First-principles data

formula	symmetry	system	theory	remark	result	experiment
NaPmTe2	No. 166	-	r2SCAN+rVV10 shifted to the HSE06 gap	4f levels left out	calculated offset of the absorption onset above the band gap 1.06 eV; direct absorption onset at α = 10 μm⁻¹ 2.81 eV; α at 589 nm (direct transitions only) 0.00 per μm; photovoltaic efficiency limit of a 0.5 μm film from direct optical transitions 4.2 %	-
CaY2Sn	P4/mmm	-	DFT-PBEsol	-	net spin moment 0.00 μB per atom	-
monoclinic ZrO2	-	Be diffusing interstitially, q = +2	DFT-HSE06	-	migration barrier along [0 0 1] 0.57 eV	-
KC4O3SF9	No. 2	-	r2SCAN+rVV10	-	effective mass of holes in the a direction 7.1 m₀; effective hole mass along a direction 3 degrees from the crystallographic b axis 45 m₀	-
FeSn2F6	No. 14	-	r2SCAN+U	-	Néel temperature TN 0.50 K; magnetic transition temperature (MFA) 0.88 K; Curie–Weiss temperature -1.5 K; magnon energy bandwidth 0.15 meV; fastest spin-wave speed 0.089 km s⁻¹	-
SrCaCuAs2	Cmc21	-	DFT-r2SCAN	-	imaginary dielectric function ε2 (interband only) at 3 eV 8.5; imaginary dielectric function ε2 (interband only) at 5 eV 6.6	-
Sr3BiGaHf4Ge3O20	No. 5	-	DFT-HSE06	-	calculated Eg (with SOC) 4.55 eV	-
PbCu2SiS4	No. 154	-	r2SCAN shifted to the HSE06 gap	-	refractive index n (λ → ∞) 2.71; clamped-ion dielectric permittivity ε(∞) 7.37; 589 nm refractive index 2.95; birefringence in the long-wavelength limit 0.051; optical birefringence at 589 nm 0.061; direct absorption onset at α = 1 μm⁻¹ 2.60 eV	-
Au6In2SnSb	No. 25	-	DFT-r2SCAN	-	theoretical density 12.33 g/cm^3; average nearest-neighbor distance ⟨dNN⟩ 2.744 angstrom; a-axis lattice constant 4.444 angstrom; unit-cell edge length b 5.654 angstrom; length of lattice vector c 8.854 angstrom; Au-site bond length averaged over the 11 nearest neighbours 3.036 angstrom	-
RhGeO4	I41md	-	DFT-HSE06	-	calculated band gap 0.45 eV	-
AgGaGeO4	No. 82	-	DFT-r2SCAN	-	electron Fröhlich coupling constant 1.66; polaronic binding energy of a conduction electron 84 meV; electron effective mass including polaronic renormalisation 0.46 m₀; Fröhlich coupling constant α for holes 5.91; effective LO phonon energy ħω_LO 50 meV	-
Pd4Cu3Ge2	No. 12	-	DFT-r2SCAN	-	color coordinate L* 77; CIELAB a* (+ red, − green) 5; b* value 8; C*ab 9	-
8H-SiC	-	-	DFT-r2SCAN	-	rate of change of the band gap with pressure -0.9 meV/GPa; calculated band gap volume deformation potential 0.20 eV; calculated volume deformation potential of the minimum direct band gap -0.04 eV; bulk modulus under hydrostatic loading 228 GPa	SiC (3C, F-43m): pressure slope of the gap = -3.4 meV/GPa (indirect gap, linear coefficient, optical absorption); SiC (phase not stated): bulk modulus = 224 GPa
La(CN2)F	No. 11	-	DFT-r2SCAN	without LO-TO splitting	highest phonon wavenumber at q = 0 (without LO–TO splitting) 2038 cm-1	-
Fe3Ge4	No. 12	-	DFT-r2SCAN	-	average Bader volume of Fe 11.7 Å^3; average Bader volume of Ge 17.3 Å^3	-
layered monoclinic GeSe2	-	Ge vacancy defect (Vac_Ge), site 4e at 0.17 0.15 0.28	r2SCAN+rVV10 with HSE06 band edges	further charges may be stable	300 K emission peak width (FWHM) for capture of a VBM hole by the -2 charge state 0.39 eV	-
La3AgGeS7	P63	-	r2SCAN shifted to the HSE06 gap	-	refractive index n (λ → ∞) 2.55; clamped-ion dielectric permittivity ε(∞) 6.53; 589 nm refractive index 2.72; birefringence in the long-wavelength limit 0.027; optical birefringence at 589 nm 0.034; Abbe no. 12	-
BaZrO3	No. 140	Zr 3d5/2 XPS peak	DFT-HSE06	-	binding energy EB (E_VBM = 0) 177.63 eV	-
MgZrNi4	No. 216	-	DFT-r2SCAN	-	incompressibility 167 GPa	-
Y2MgHfO6	No. 146	-	r2SCAN shifted to the HSE06 gap	-	direct absorption onset at α = 1 μm⁻¹ 6.49 eV; calculated offset of the absorption onset above the band gap 0.12 eV; direct absorption onset at α = 10 μm⁻¹ 6.66 eV; α at 589 nm (direct transitions only) 0.00 per μm; photovoltaic efficiency limit of a 0.5 μm film from direct optical transitions 0.0 %	-
hexagonal PtSn(10-11)/cubic TiC(100) interface	-	-	r2SCAN+rVV10	-	work of separation (WoS) 2.46 J/m2; shortest interatomic distance across the interface 2.13 angstrom; Φ(PtSn) − Φ(TiC) -0.155 eV	-
amorphous La72Al28 oxide	-	-	r2SCAN with HSE06's shift	a learned potential made the glass	calculated Tauc band gap 5.315 eV; n (λ = 633 nm) 1.982	-
La2GeS	I41/amd	-	r2SCAN+rVV10	-	incompressibility 69 GPa	-
CdHgZn4Se6	No. 156	-	DFT-PBEsol	-	formation energy -0.55 eV atom⁻¹	-